CuMg30MnO32 [P4/mmm] by r2SCAN+U -> E_VBM − E_VBM(opposite spin) 0.48 eV, onset of opposite-spin states above the bottom of the conduction band 3.05 eV